Computed values

crystal, theory, remark, result
amorphous SiC0.695 (2.348 g/cm3), r2SCAN+rVV10, a learned potential made the glass; this method failed its lab check; its conductivities tend to be low, Allen-Feldman thermal conductivity (100 K) 0.390 W/(m K); Allen-Feldman thermal conductivity (150 K) 0.586 W/(m K); Allen-Feldman thermal conductivity (200 K) 0.715 W/(m K); Allen-Feldman thermal conductivity (250 K) 0.800 W/(m K); Allen-Feldman thermal conductivity (400 K) 0.924 W/(m K); Allen-Feldman thermal conductivity (500 K) 0.959 W/(m K)
amorphous SiC1.128 (2.746 g/cm3), r2SCAN+rVV10, a learned potential made the glass; this method failed its lab check; its conductivities tend to be low, Allen-Feldman thermal conductivity (100 K) 0.544 W/(m K); Allen-Feldman thermal conductivity (150 K) 0.883 W/(m K); Allen-Feldman thermal conductivity (200 K) 1.12 W/(m K); Allen-Feldman thermal conductivity (250 K) 1.29 W/(m K); Allen-Feldman thermal conductivity (400 K) 1.54 W/(m K); Allen-Feldman thermal conductivity (500 K) 1.61 W/(m K)
amorphous Si-B-P-O (cation ratio Si:B:P = 47:34:19), r2SCAN+rVV10, a learned potential made the glass; this method failed its lab check; its conductivities tend to be low, Allen-Feldman thermal conductivity (100 K) 0.370 W/(m K); Allen-Feldman thermal conductivity (150 K) 0.504 W/(m K); Allen-Feldman thermal conductivity (200 K) 0.601 W/(m K); Allen-Feldman thermal conductivity (250 K) 0.674 W/(m K); Allen-Feldman thermal conductivity (400 K) 0.814 W/(m K); Allen-Feldman thermal conductivity (500 K) 0.869 W/(m K)
amorphous Hf21.6La17O46.6N14.7, r2SCAN+rVV10, a learned potential made the glass; this method failed its lab check; its conductivities tend to be low, Allen-Feldman thermal conductivity (100 K) 0.408 W/(m K); Allen-Feldman thermal conductivity (150 K) 0.542 W/(m K); Allen-Feldman thermal conductivity (200 K) 0.637 W/(m K); Allen-Feldman thermal conductivity (250 K) 0.703 W/(m K); Allen-Feldman thermal conductivity (400 K) 0.804 W/(m K); Allen-Feldman thermal conductivity (500 K) 0.834 W/(m K)
"amorphous silver-germanium-tellurium-sulfur (15 at.% Ag, 9 at.% Ge, 56 at.% Te and 20 at.% S)", r2SCAN+rVV10, a learned potential made the glass; this method failed its lab check; its conductivities tend to be low, Allen-Feldman thermal conductivity (600 K) 0.153 W/(m K)
amorphous ITO (Sn:In = 63:37), r2SCAN+rVV10, a learned potential made the glass; this method failed its lab check; its conductivities tend to be low, Allen-Feldman thermal conductivity (100 K) 0.442 W/(m K); Allen-Feldman thermal conductivity (150 K) 0.588 W/(m K); Allen-Feldman thermal conductivity (200 K) 0.691 W/(m K); Allen-Feldman thermal conductivity (250 K) 0.763 W/(m K); Allen-Feldman thermal conductivity (400 K) 0.875 W/(m K); Allen-Feldman thermal conductivity (500 K) 0.909 W/(m K)
amorphous C54Si28N18 at 2.683 g/cm³, r2SCAN+rVV10, a learned potential made the glass; the alloy has partly unmixed; this method failed its lab check; its conductivities tend to be low, Allen-Feldman thermal conductivity (100 K) 0.470 W/(m K); Allen-Feldman thermal conductivity (150 K) 0.774 W/(m K); Allen-Feldman thermal conductivity (200 K) 1.01 W/(m K); Allen-Feldman thermal conductivity (250 K) 1.19 W/(m K); Allen-Feldman thermal conductivity (400 K) 1.49 W/(m K); Allen-Feldman thermal conductivity (500 K) 1.59 W/(m K)
amorphous Pb-doped TiO2 (20 cation % Pb), r2SCAN+rVV10, a learned potential made the glass; this method failed its lab check; its conductivities tend to be low, Allen-Feldman thermal conductivity (100 K) 0.404 W/(m K); Allen-Feldman thermal conductivity (150 K) 0.597 W/(m K); Allen-Feldman thermal conductivity (200 K) 0.738 W/(m K); Allen-Feldman thermal conductivity (250 K) 0.839 W/(m K); Allen-Feldman thermal conductivity (400 K) 1.00 W/(m K); Allen-Feldman thermal conductivity (500 K) 1.05 W/(m K)
amorphous IGZO (Ga:In:Zn = 41:32:27), r2SCAN+rVV10, a learned potential made the glass; this method failed its lab check; its conductivities tend to be low, Allen-Feldman thermal conductivity (100 K) 0.445 W/(m K); Allen-Feldman thermal conductivity (150 K) 0.571 W/(m K); Allen-Feldman thermal conductivity (200 K) 0.655 W/(m K); Allen-Feldman thermal conductivity (250 K) 0.713 W/(m K); Allen-Feldman thermal conductivity (400 K) 0.801 W/(m K); Allen-Feldman thermal conductivity (500 K) 0.828 W/(m K)
amorphous (Si0.91Zr0.09)O2, r2SCAN+rVV10, a learned potential made the glass; the cells have voids; this method failed its lab check; its conductivities tend to be low, Allen-Feldman thermal conductivity (600 K) 1.00 W/(m K)
amorphous Al55Si45 oxynitride with 30% N, r2SCAN+rVV10, a learned potential made the glass; this method failed its lab check; its conductivities tend to be low, Allen-Feldman thermal conductivity (600 K) 1.57 W/(m K)
amorphous IGZO (In:Ga:Zn = 63:27:10), r2SCAN+rVV10, a learned potential made the glass; this method failed its lab check; its conductivities tend to be low, Allen-Feldman thermal conductivity (100 K) 0.445 W/(m K); Allen-Feldman thermal conductivity (150 K) 0.581 W/(m K); Allen-Feldman thermal conductivity (200 K) 0.673 W/(m K); Allen-Feldman thermal conductivity (250 K) 0.736 W/(m K); Allen-Feldman thermal conductivity (400 K) 0.831 W/(m K); Allen-Feldman thermal conductivity (500 K) 0.858 W/(m K)
"amorphous germanium-antimony-tellurium-selenium (32 at.% Ge, 15 at.% Sb, 25 at.% Te and 28 at.% Se)", r2SCAN+rVV10, a learned potential made the glass; this method failed its lab check; its conductivities tend to be low, Allen-Feldman thermal conductivity (100 K) 0.151 W/(m K); Allen-Feldman thermal conductivity (150 K) 0.158 W/(m K); Allen-Feldman thermal conductivity (200 K) 0.161 W/(m K); Allen-Feldman thermal conductivity (250 K) 0.163 W/(m K); Allen-Feldman thermal conductivity (400 K) 0.164 W/(m K); Allen-Feldman thermal conductivity (500 K) 0.165 W/(m K)
amorphous Bi-Nb-O (cation ratio Bi:Nb = 58:42), r2SCAN+rVV10, a learned potential made the glass; this method failed its lab check; its conductivities tend to be low, Allen-Feldman thermal conductivity (100 K) 0.297 W/(m K); Allen-Feldman thermal conductivity (150 K) 0.401 W/(m K); Allen-Feldman thermal conductivity (200 K) 0.478 W/(m K); Allen-Feldman thermal conductivity (250 K) 0.534 W/(m K); Allen-Feldman thermal conductivity (400 K) 0.624 W/(m K); Allen-Feldman thermal conductivity (500 K) 0.653 W/(m K)
amorphous arsenic-tellurium (31 at.% As and 69 at.% Te), r2SCAN+rVV10, a learned potential made the glass; this method failed its lab check; its conductivities tend to be low, Allen-Feldman thermal conductivity (600 K) 0.136 W/(m K)
amorphous Ge25As17Se44Te14, r2SCAN+rVV10, a learned potential made the glass; this method failed its lab check; its conductivities tend to be low, Allen-Feldman thermal conductivity (600 K) 0.146 W/(m K)
amorphous Si-Ca-B-Al-O (cation ratio Si:Ca:B:Al = 41:25:19:15), r2SCAN+rVV10, a learned potential made the glass; this method failed its lab check; its conductivities tend to be low, Allen-Feldman thermal conductivity (600 K) 0.944 W/(m K)
amorphous In64Ga23Hf13 oxide, r2SCAN+rVV10, a learned potential made the glass; this method failed its lab check; its conductivities tend to be low, Allen-Feldman thermal conductivity (100 K) 0.434 W/(m K); Allen-Feldman thermal conductivity (150 K) 0.574 W/(m K); Allen-Feldman thermal conductivity (200 K) 0.672 W/(m K); Allen-Feldman thermal conductivity (250 K) 0.739 W/(m K); Allen-Feldman thermal conductivity (400 K) 0.843 W/(m K); Allen-Feldman thermal conductivity (500 K) 0.874 W/(m K)
amorphous Sn-Zn-Si-In-O (cation ratio Sn:Zn:Si:In = 44:30:14:12), r2SCAN+rVV10, a learned potential made the glass; this method failed its lab check; its conductivities tend to be low, Allen-Feldman thermal conductivity (100 K) 0.418 W/(m K); Allen-Feldman thermal conductivity (150 K) 0.547 W/(m K); Allen-Feldman thermal conductivity (200 K) 0.634 W/(m K); Allen-Feldman thermal conductivity (250 K) 0.694 W/(m K); Allen-Feldman thermal conductivity (400 K) 0.786 W/(m K); Allen-Feldman thermal conductivity (500 K) 0.814 W/(m K)
amorphous La41Ti32Hf27 oxide, r2SCAN+rVV10, a learned potential made the glass; this method failed its lab check; its conductivities tend to be low, Allen-Feldman thermal conductivity (100 K) 0.393 W/(m K); Allen-Feldman thermal conductivity (150 K) 0.537 W/(m K); Allen-Feldman thermal conductivity (200 K) 0.643 W/(m K); Allen-Feldman thermal conductivity (250 K) 0.719 W/(m K); Allen-Feldman thermal conductivity (400 K) 0.841 W/(m K); Allen-Feldman thermal conductivity (500 K) 0.878 W/(m K)
amorphous Ge17Sb8Te75, r2SCAN+rVV10, a learned potential made the glass; this method failed its lab check; its conductivities tend to be low, Allen-Feldman thermal conductivity (100 K) 0.132 W/(m K); Allen-Feldman thermal conductivity (150 K) 0.136 W/(m K); Allen-Feldman thermal conductivity (200 K) 0.138 W/(m K); Allen-Feldman thermal conductivity (250 K) 0.139 W/(m K); Allen-Feldman thermal conductivity (400 K) 0.139 W/(m K); Allen-Feldman thermal conductivity (500 K) 0.140 W/(m K)
"amorphous germanium-antimony-tellurium (35 at.% Ge, 32 at.% Sb and 33 at.% Te)", r2SCAN+rVV10, a learned potential made the glass; this method failed its lab check; its conductivities tend to be low, Allen-Feldman thermal conductivity (600 K) 0.166 W/(m K)
amorphous Ge32S48Te20, r2SCAN+rVV10, a learned potential made the glass; this method failed its lab check; its conductivities tend to be low, Allen-Feldman thermal conductivity (600 K) 0.175 W/(m K)
"amorphous germanium-tellurium-selenium (39 at.% Ge, 32 at.% Te and 29 at.% Se)", r2SCAN+rVV10, a learned potential made the glass; this method failed its lab check; its conductivities tend to be low, Allen-Feldman thermal conductivity (600 K) 0.146 W/(m K)